{"compound": "MoBeB", "space_group": "P-6m2", "method": "r2SCAN", "net moment [μB/formula unit]": 0.00}
{"compound": "Fe4Ni2GaSn", "space_group": "P-4m2", "method": "MS-B86bl", "remark": "another spin order may be lower", "net magnetic moment [μB per formula unit]": 10.26}
{"compound": "Ba3Cu3Ge20", "space_group": "Pm-3n", "method": "r2SCAN", "magnetic moment [μB per formula unit]": 0.00}
{"compound": "TiIr2Sn2", "space_group": "P-3m1", "method": "r2SCAN", "magnetic moment [μB/formula unit]": 0.00}
{"compound": "PtIrBrCl7", "space_group": "C222", "method": "r2SCAN+rVV10", "magnetic moment per formula unit [μB]": 0.00}
{"compound": "NaMn2AsS", "space_group": "I4mm", "method": "r2SCAN", "total spin moment per formula unit [μB]": 0.00}
{"compound": "Co2RhO6", "space_group": "P-31m", "method": "r2SCAN", "net moment [μB/formula unit]": 1.00}
{"compound": "SrCdGeSe4", "space_group": "Ama2", "method": "r2SCAN+rVV10", "net moment per formula unit [μB]": 0.00}
{"compound": "alpha-dicobalt silicide", "method": "PBEsol", "remark": "the magnetic order is undecided", "total spin moment [μB per formula unit]": 0.42}
{"compound": "PrAlH6", "space_group": "R-3m", "method": "PBEsol+SOC", "remark": "other calculations of this phase find no net moment", "total spin moment [μB/formula unit]": 1.95}
{"compound": "CsCaI3 (caesium calcium iodide)", "space_group": "P63/mmc", "method": "r2SCAN+rVV10", "total spin moment [μB per formula unit]": 0.00}
{"compound": "CaLa14Al", "space_group": "P4/mmm", "method": "r2SCAN", "net moment per formula unit [μB]": 0.00}
{"compound": "RbPO3", "space_group": "P21/c", "method": "r2SCAN+rVV10", "magnetic moment [μB per formula unit]": 0.00}
{"compound": "Lu17Al6CrO36", "space_group": "P1", "method": "r2SCAN", "remark": "the magnetic order is undecided", "total magnetic moment per formula unit [μB]": 3.0}
{"compound": "Mn2C", "space_group": "Pnnm", "method": "LDA", "total magnetic moment per formula unit [Bohr magnetons]": 4.35}
{"compound": "Ca5TeS4", "space_group": "R-3m", "method": "r2SCAN+rVV10", "magnetic moment [μB/formula unit]": 0.00}
{"compound": "Nb2Ru", "space_group": "P-3m1", "method": "r2SCAN", "total spin moment per formula unit [μB]": 0.00}
{"compound": "RbUF6", "space_group": "R-3", "method": "LDA+U", "remark": "another spin order may be lower", "total magnetic moment [μB/formula unit]": 1.00}
{"compound": "Cu2CdSnTe2S2", "space_group": "Fmm2", "method": "r2SCAN+rVV10", "net moment per formula unit [μB]": 0.00}
{"compound": "KW2SbO8", "space_group": "P-1", "method": "r2SCAN", "magnetic moment [μB per formula unit]": 0.00}
{"compound": "CdZn(CN2)2", "space_group": "I212121", "method": "r2SCAN+rVV10", "net moment per formula unit [μB]": 0.00}
{"compound": "Sc4Pt3Zn", "space_group": "R-3m", "method": "r2SCAN", "magnetic moment [μB/formula unit]": 0.00}
{"compound": "Eu2(C2O4)(HPO3)2·4H2O", "space_group": "P-1", "method": "r2SCAN", "net magnetic moment [μB per formula unit]": 6.0}
{"compound": "ZrRuO4", "space_group": "Cmmm", "method": "r2SCAN", "magnetic moment [μB per formula unit]": 0.00}
{"compound": "Nb3CrAl2Ge2", "space_group": "P3m1", "method": "r2SCAN", "remark": "not the ground state", "magnetic moment per formula unit [μB]": 3.76}
{"compound": "UNi5Al2", "space_group": "I4/mmm", "method": "r2SCAN-L", "remark": "another spin order may be lower", "net moment per formula unit [μB]": 1.54}
{"compound": "LaW2As5", "space_group": "P21/c", "method": "r2SCAN+rVV10", "total magnetic moment per formula unit [Bohr magnetons]": 0.00}
{"compound": "SiO2 (silicon(IV) oxide)", "space_group": "Ibam", "method": "r2SCAN", "magnetic moment per formula unit [μB]": 0.00}
{"compound": "LiBO2 (lithium metaborate)", "space_group": "Cmc21", "method": "r2SCAN", "total spin moment per formula unit [μB]": 0.00}
{"compound": "BiCu2SbS4", "space_group": "P21/m", "method": "r2SCAN+D4", "total magnetic moment [μB/formula unit]": 0.00}
{"compound": "ThTe (thorium monotelluride)", "space_group": "Fm-3m", "method": "PBE", "total magnetic moment per formula unit [μB]": 0.00}
{"compound": "BaFeO4 (barium ferrate(VI))", "space_group": "I41/a", "method": "r2SCAN", "total magnetic moment [μB/formula unit]": 0.00}